Formula & Symmetry & System & Functional & Remark & Result \\
\hline
Na$_2$Cd$_3$(P$_2$O$_7$)$_2$ & No. 2 & electron carriers & r2SCAN+SOC & - & thermoelectric power (TEP) at room temperature with doping of 1e+18 per cubic centimetre -396 μV/K; thermoelectric power (TEP) at room temperature with doping of 1e+19 per cubic centimetre -206 μV/K; thermoelectric power (TEP) at room temperature with doping of 1e+20 per cubic centimetre -65 μV/K \\
CsAgCl$_2$ & No. 63 & electron carriers & r2SCAN+SOC & - & thermoelectric power (TEP) at room temperature with doping of 1e+18 per cubic centimetre -380 μV/K; thermoelectric power (TEP) at room temperature with doping of 1e+19 per cubic centimetre -192 μV/K; thermoelectric power (TEP) at room temperature with doping of 1e+20 per cubic centimetre -58 μV/K \\
MgGe$_2$O$_5$ & No. 15 & electron carriers & HSE06+SOC & - & thermoelectric power (TEP) at room temperature with doping of 1e+18 per cubic centimetre -349 μV/K; thermoelectric power (TEP) at room temperature with doping of 1e+19 per cubic centimetre -164 μV/K; thermoelectric power (TEP) at room temperature with doping of 1e+20 per cubic centimetre -46 μV/K \\
ordered Hf$_{0.5}$Ti$_{0.5}$O$_2$ & No. 119 & electron carriers & HSE06+SOC & - & thermoelectric power (TEP) at room temperature with doping of 1e+18 per cubic centimetre -551 μV/K; thermoelectric power (TEP) at room temperature with doping of 1e+19 per cubic centimetre -355 μV/K; thermoelectric power (TEP) at room temperature with doping of 1e+20 per cubic centimetre -172 μV/K; thermoelectric power (TEP) at room temperature with doping of 1e+21 per cubic centimetre -36 μV/K \\
Ag$_2$BeSiSe$_4$ & No. 82 & holes in the valence band & r2SCAN+SOC & - & thermoelectric power (TEP) at room temperature with doping of 1e+18 per cubic centimetre 632 μV/K; thermoelectric power (TEP) at room temperature with doping of 1e+19 per cubic centimetre 438 μV/K; thermoelectric power (TEP) at room temperature with doping of 1e+20 per cubic centimetre 264 μV/K; thermoelectric power (TEP) at room temperature with doping of 1e+21 per cubic centimetre 116 μV/K \\
ZnBeTe$_2$ & No. 31 & electron carriers & r2SCAN+SOC & - & thermoelectric power (TEP) at room temperature with doping of 1e+18 per cubic centimetre -448 μV/K; thermoelectric power (TEP) at room temperature with doping of 1e+19 per cubic centimetre -254 μV/K; thermoelectric power (TEP) at room temperature with doping of 1e+20 per cubic centimetre -112 μV/K; thermoelectric power (TEP) at room temperature with doping of 1e+21 per cubic centimetre -54 μV/K \\
CoP$_2$ & No. 14 & holes in the valence band & HSE06+SOC & - & thermoelectric power (TEP) at room temperature with doping of 1e+18 per cubic centimetre 473 μV/K; thermoelectric power (TEP) at room temperature with doping of 1e+19 per cubic centimetre 284 μV/K; thermoelectric power (TEP) at room temperature with doping of 1e+20 per cubic centimetre 150 μV/K; thermoelectric power (TEP) at room temperature with doping of 1e+21 per cubic centimetre 56 μV/K \\
orthorhombic AgAlO$_2$ & - & electron carriers & r2SCAN+SOC & - & thermoelectric power (TEP) at room temperature with doping of 1e+18 per cubic centimetre -373 μV/K; thermoelectric power (TEP) at room temperature with doping of 1e+19 per cubic centimetre -185 μV/K; thermoelectric power (TEP) at room temperature with doping of 1e+20 per cubic centimetre -55 μV/K \\
LiBiF4 & I41/a & holes & r2SCAN+SOC & - & thermoelectric power (TEP) at room temperature with doping of 1e+18 per cubic centimetre 687 μV/K; thermoelectric power (TEP) at room temperature with doping of 1e+19 per cubic centimetre 489 μV/K; thermoelectric power (TEP) at room temperature with doping of 1e+20 per cubic centimetre 292 μV/K; thermoelectric power (TEP) at room temperature with doping of 1e+21 per cubic centimetre 109 μV/K \\
Ca$_2$NBr & No. 166 & electron carriers & r2SCAN+SOC & - & thermoelectric power (TEP) at room temperature with doping of 1e+18 per cubic centimetre -540 μV/K; thermoelectric power (TEP) at room temperature with doping of 1e+19 per cubic centimetre -344 μV/K; thermoelectric power (TEP) at room temperature with doping of 1e+20 per cubic centimetre -160 μV/K; thermoelectric power (TEP) at room temperature with doping of 1e+21 per cubic centimetre -44 μV/K \\
epsilon-In$_2$S$_3$ & - & holes in the valence band & HSE06+SOC & - & thermoelectric power (TEP) at room temperature with doping of 1e+18 per cubic centimetre 625 μV/K; thermoelectric power (TEP) at room temperature with doping of 1e+19 per cubic centimetre 428 μV/K; thermoelectric power (TEP) at room temperature with doping of 1e+20 per cubic centimetre 235 μV/K; thermoelectric power (TEP) at room temperature with doping of 1e+21 per cubic centimetre 81 μV/K \\
sodium hexachlororhodate(III) & P-31c & CB electrons & HSE06+SOC & - & thermoelectric power (TEP) at room temperature with doping of 1e+18 per cubic centimetre -699 μV/K; thermoelectric power (TEP) at room temperature with doping of 1e+19 per cubic centimetre -501 μV/K; thermoelectric power (TEP) at room temperature with doping of 1e+20 per cubic centimetre -302 μV/K \\
Mg$_3$Te$_2$Se & No. 9 & electron carriers & r2SCAN+SOC & - & thermoelectric power (TEP) at room temperature with doping of 1e+18 per cubic centimetre -291 μV/K; thermoelectric power (TEP) at room temperature with doping of 1e+19 per cubic centimetre -121 μV/K; thermoelectric power (TEP) at room temperature with doping of 1e+20 per cubic centimetre -78 μV/K \\
ordered BaZr$_{0.5}$Ti$_{0.5}$O$_3$ & No. 225 & electron carriers & r2SCAN+SOC & - & thermoelectric power (TEP) at room temperature with doping of 1e+18 per cubic centimetre -621 μV/K; thermoelectric power (TEP) at room temperature with doping of 1e+19 per cubic centimetre -424 μV/K; thermoelectric power (TEP) at room temperature with doping of 1e+20 per cubic centimetre -236 μV/K; thermoelectric power (TEP) at room temperature with doping of 1e+21 per cubic centimetre -88 μV/K \\
ordered Sr$_{0.75}$Ca$_{0.25}$SnO$_3$ & No. 6 & electron carriers & r2SCAN+SOC & - & thermoelectric power (TEP) at room temperature with doping of 1e+18 per cubic centimetre -370 μV/K; thermoelectric power (TEP) at room temperature with doping of 1e+19 per cubic centimetre -182 μV/K; thermoelectric power (TEP) at room temperature with doping of 1e+20 per cubic centimetre -54 μV/K \\
KH2PO4 & P-1 & electrons & r2SCAN+SOC & - & thermoelectric power (TEP) at room temperature with doping of 1e+18 per cubic centimetre -410 μV/K; thermoelectric power (TEP) at room temperature with doping of 1e+19 per cubic centimetre -218 μV/K; thermoelectric power (TEP) at room temperature with doping of 1e+20 per cubic centimetre -71 μV/K \\
CaGa$_2$Se$_2$S$_2$ & No. 66 & electron carriers & r2SCAN+SOC & - & thermoelectric power (TEP) at room temperature with doping of 1e+18 per cubic centimetre -396 μV/K; thermoelectric power (TEP) at room temperature with doping of 1e+19 per cubic centimetre -209 μV/K; thermoelectric power (TEP) at room temperature with doping of 1e+20 per cubic centimetre -101 μV/K; thermoelectric power (TEP) at room temperature with doping of 1e+21 per cubic centimetre -38 μV/K \\
CaMg$_2$N$_2$ & No. 164 & holes in the valence band & r2SCAN+SOC & - & thermoelectric power (TEP) at room temperature with doping of 1e+18 per cubic centimetre 594 μV/K; thermoelectric power (TEP) at room temperature with doping of 1e+19 per cubic centimetre 400 μV/K; thermoelectric power (TEP) at room temperature with doping of 1e+20 per cubic centimetre 231 μV/K; thermoelectric power (TEP) at room temperature with doping of 1e+21 per cubic centimetre 109 μV/K \\
Li$_2$BaCd$_2$Ge$_2$ & No. 166 & electron carriers & r2SCAN+SOC & The undoped crystal's own electrons and holes change the coefficient by 10 μV/K or more up to 10²¹ per cm³ at 300 K, up to 10²¹ at 600 K and up to 10²¹ at 900 K, and the second set's often at heavier doping and lower temperature too. Those values hang on the overlap, and on giving electrons and holes the same relaxation time. r2SCAN can close a real gap. HSE06 gives these bands no gap & thermoelectric power (TEP) at room temperature with doping of 1e+18 per cubic centimetre -9 μV/K; thermoelectric power (TEP) at room temperature with doping of 1e+19 per cubic centimetre -9 μV/K; thermoelectric power (TEP) at room temperature with doping of 1e+20 per cubic centimetre -9 μV/K \\
K$_2$Cu$_2$GeS$_4$ & No. 13 & electron carriers & r2SCAN+SOC & - & thermoelectric power (TEP) at room temperature with doping of 1e+18 per cubic centimetre -392 μV/K; thermoelectric power (TEP) at room temperature with doping of 1e+19 per cubic centimetre -204 μV/K; thermoelectric power (TEP) at room temperature with doping of 1e+20 per cubic centimetre -73 μV/K; thermoelectric power (TEP) at room temperature with doping of 1e+21 per cubic centimetre -59 μV/K \\
NaCl-type LuBi & - & holes in the valence band & HSE06+SOC & - & thermoelectric power (TEP) at room temperature with doping of 1e+18 per cubic centimetre -7 μV/K; thermoelectric power (TEP) at room temperature with doping of 1e+19 per cubic centimetre -7 μV/K; thermoelectric power (TEP) at room temperature with doping of 1e+20 per cubic centimetre -7 μV/K; thermoelectric power (TEP) at room temperature with doping of 1e+21 per cubic centimetre 0 μV/K \\
Ca(OH)2 & P21/c & holes & r2SCAN+SOC & - & thermoelectric power (TEP) at room temperature with doping of 1e+18 per cubic centimetre 730 μV/K; thermoelectric power (TEP) at room temperature with doping of 1e+19 per cubic centimetre 532 μV/K; thermoelectric power (TEP) at room temperature with doping of 1e+20 per cubic centimetre 336 μV/K; thermoelectric power (TEP) at room temperature with doping of 1e+21 per cubic centimetre 154 μV/K \\
K$_2$PdH$_4$ & No. 139 & holes in the valence band & HSE06+SOC & The holes are so heavy that they may hop rather than move in bands, which the calculation assumes & thermoelectric power (TEP) at room temperature with doping of 1e+18 per cubic centimetre 778 μV/K; thermoelectric power (TEP) at room temperature with doping of 1e+19 per cubic centimetre 580 μV/K; thermoelectric power (TEP) at room temperature with doping of 1e+20 per cubic centimetre 382 μV/K; thermoelectric power (TEP) at room temperature with doping of 1e+21 per cubic centimetre 189 μV/K \\
Al2AsP & P-4m2 & electrons & r2SCAN+SOC & - & thermoelectric power (TEP) at room temperature with doping of 1e+18 per cubic centimetre -345 μV/K; thermoelectric power (TEP) at room temperature with doping of 1e+19 per cubic centimetre -162 μV/K; thermoelectric power (TEP) at room temperature with doping of 1e+20 per cubic centimetre -56 μV/K \\